Calculated properties

Cs<sub>3</sub>FO<sub>4</sub> in #139 by r2SCAN → conventional cell volume 388.1 Å³, number of atoms in the cell 16
Ir5CuZn6 in Cmmm by r2SCAN → conventional cell volume (Z = 2) 321.4 Å³, volume per atom 13.39 Å³
Cs2PbGeCl6 in Fm-3m by SevenNet-0+D3(BJ) (machine-learned potential) → conventional cell volume 1314 Å³, number of atoms in the cell 40
AgCu4Al5 in C2/m by PBE → conventional cell volume (20 atoms) 298.3 Å³